DFT results

Within r2SCAN, Co₂IrGa in F-43m, #216 is found to have a NN Co–Co separation of 2.54 Å, a distance between the nearest cobalt and gallium atoms of 2.54 Å and a distance between the nearest cobalt and iridium atoms of 2.54 Å.

Within r2SCAN, CuZnW2O8 in P1 is found to have a distance between the nearest tungsten and oxygen atoms of 1.77 Å, a distance between the nearest copper and oxygen atoms of 1.96 Å and a distance between the nearest zinc and oxygen atoms of 2.01 Å.

Ba₃SrAu₂ in C2/m, #12 was studied in r²SCAN+rVV10, where its distance between the nearest strontium and gold atoms equals 3.15 Å and its distance between the nearest barium and gold atoms equals 3.20 Å.

Within r2SCAN, NbRhPdCu in I-4m2 is found to have a distance between the nearest niobium and palladium atoms of 2.71 Å, a distance between the nearest niobium and rhodium atoms of 2.71 Å and a distance between the nearest rhodium and copper atoms of 2.71 Å.

Ta₅Cr₄Rh in P4/mmm, #123 was studied in r2SCAN, where its distance between the nearest tantalum and chromium atoms equals 2.62 Å and its distance between the nearest tantalum and rhodium atoms equals 2.76 Å.

Within r²SCAN+rVV10, CsAuNpSe₃ in Cmcm, #63 is found to have a distance between the nearest gold and selenium atoms of 2.56 Å, a distance between the nearest neptunium and selenium atoms of 2.84 Å and a distance between the nearest cesium and selenium atoms of 3.60 Å.

Within r²SCAN+rVV10, CH₇F₅N₆O₂S in P-1, #2 is found to have a distance between the nearest hydrogen and nitrogen atoms of 1.01 Å, a distance between the nearest oxygen and nitrogen atoms of 1.24 Å, a distance between the nearest carbon and nitrogen atoms of 1.32 Å, a NN N–N separation of 1.32 Å and a distance between the nearest sulfur and fluorine atoms of 1.59 Å.

Within r²SCAN+rVV10, Y4As3Te in P63/mmc is found to have a distance between the nearest yttrium and arsenic atoms of 2.83 Å and a distance between the nearest yttrium and tellurium atoms of 3.15 Å.

Within r²SCAN+U+rVV10, Rb₃Ag₂VBr₉ in P-3m1, #164 is found to have a distance between the nearest vanadium and bromine atoms of 2.55 Å, a distance between the nearest silver and bromine atoms of 2.66 Å and a distance between the nearest rubidium and bromine atoms of 3.73 Å.

CrPt₆Ga in P4/mmm, #123 was studied in r2SCAN, where its distance between the nearest chromium and platinum atoms equals 2.76 Å, its distance between the nearest platinum and gallium atoms equals 2.76 Å and its NN Pt–Pt separation equals 2.76 Å.

Hf3CuZn2 in P4/mmm was studied in r2SCAN, where its distance between the nearest hafnium and copper atoms equals 2.80 Å and its distance between the nearest hafnium and zinc atoms equals 2.84 Å.

Within r2SCAN, Mg₂Ir₃PtSn₄ in P-4m2, #115 is found to have a distance between the nearest iridium and tin atoms of 2.59 Å, a distance between the nearest platinum and tin atoms of 2.64 Å and a distance between the nearest magnesium and iridium atoms of 3.10 Å.

Y2IrAg in Fm-3m was studied in r2SCAN, where its distance between the nearest yttrium and silver atoms equals 3.03 Å and its distance between the nearest yttrium and iridium atoms equals 3.03 Å.

CsFe₂SnBr₈ in P1, #1 was studied in r²SCAN+U+rVV10, where its distance between the nearest iron and bromine atoms equals 2.34 Å, its distance between the nearest tin and bromine atoms equals 2.80 Å and its distance between the nearest cesium and bromine atoms equals 3.78 Å.

Ti₃Si in Cmcm, #63 was studied in r2SCAN, where its distance between the nearest titanium and silicon atoms equals 2.71 Å and its NN Ti–Ti separation equals 2.72 Å.

Ti₄NbRu₅ in P4/mmm, #123 was studied in r2SCAN, where its distance between the nearest titanium and ruthenium atoms equals 2.65 Å and its distance between the nearest niobium and ruthenium atoms equals 2.72 Å.

ZrTiAsP in P6₃mc, #186 was studied in r2SCAN, where its distance between the nearest titanium and phosphorus atoms equals 2.46 Å, its distance between the nearest zirconium and phosphorus atoms equals 2.59 Å and its distance between the nearest titanium and arsenic atoms equals 2.66 Å.

Within r2SCAN, Y₂In₃Ge₃ in Pmmm, #47 is found to have a distance between the nearest yttrium and germanium atoms of 3.00 Å, a distance between the nearest indium and germanium atoms of 3.03 Å and a NN In–In separation of 3.12 Å.

Within r²SCAN+U, bismuth chromite in R-3c, #167 is found to have a distance between the nearest chromium and oxygen atoms of 1.98 Å and a distance between the nearest bismuth and oxygen atoms of 2.33 Å.

Within r2SCAN, K₃CuO₃ in P-1, #2 is found to have a distance between the nearest copper and oxygen atoms of 1.82 Å and a distance between the nearest potassium and oxygen atoms of 2.58 Å.

Sr₂PtAg in Amm2, #38 was studied in r2SCAN, where its distance between the nearest platinum and silver atoms equals 2.83 Å, its distance between the nearest strontium and silver atoms equals 3.21 Å and its distance between the nearest strontium and platinum atoms equals 3.25 Å.

Within r2SCAN, CaZn₂ in Imma, #74 is found to have a NN Zn–Zn separation of 2.61 Å and a distance between the nearest calcium and zinc atoms of 3.09 Å.

HoYSe₂Br₂ in Pmm2, #25 was studied in r²SCAN+rVV10, where its distance between the nearest holmium and bromine atoms equals 2.79 Å, its distance between the nearest yttrium and bromine atoms equals 2.80 Å, its distance between the nearest holmium and selenium atoms equals 2.82 Å and its distance between the nearest yttrium and selenium atoms equals 2.82 Å.

Within r2SCAN, Na₃Tm₂ScO₆ in C2/m, #12 is found to have a distance between the nearest scandium and oxygen atoms of 2.15 Å, a distance between the nearest thulium and oxygen atoms of 2.23 Å and a distance between the nearest sodium and oxygen atoms of 2.43 Å.

Within r²SCAN+U, K₂MoF₆ in P-3m1, #164 is found to have a distance between the nearest molybdenum and fluorine atoms of 1.96 Å and a distance between the nearest potassium and fluorine atoms of 2.76 Å.

MnPd₂Zn in Pmmm, #47 was studied in r2SCAN, where its distance between the nearest palladium and zinc atoms equals 2.66 Å and its distance between the nearest manganese and palladium atoms equals 2.68 Å.

CuTa2O6 in Imm2 was studied in r²SCAN+U, where its distance between the nearest tantalum and oxygen atoms equals 1.92 Å and its distance between the nearest copper and oxygen atoms equals 2.00 Å.

Zr₆IrN in P-1, #2 was studied in r2SCAN, where its distance between the nearest zirconium and nitrogen atoms equals 2.20 Å and its distance between the nearest zirconium and iridium atoms equals 2.66 Å.

Ba₂PdSn in R3m, #160 was studied in r²SCAN+rVV10, where its distance between the nearest palladium and tin atoms equals 2.73 Å, its distance between the nearest barium and palladium atoms equals 3.46 Å and its distance between the nearest barium and tin atoms equals 3.46 Å.

Within r2SCAN, La₅Ru₂Ir in I4/mcm, #140 is found to have a distance between the nearest lanthanum and ruthenium atoms of 2.86 Å and a distance between the nearest lanthanum and iridium atoms of 3.24 Å.

K₃PaTi₂Te₆ in C2/m, #12 was studied in r²SCAN+rVV10, where its distance between the nearest titanium and tellurium atoms equals 2.86 Å, its distance between the nearest protactinium and tellurium atoms equals 3.05 Å and its distance between the nearest potassium and tellurium atoms equals 3.36 Å.

Within r²SCAN+rVV10, FeVTe₄ in C2/m, #12 is found to have a distance between the nearest iron and tellurium atoms of 2.63 Å and a distance between the nearest vanadium and tellurium atoms of 2.70 Å.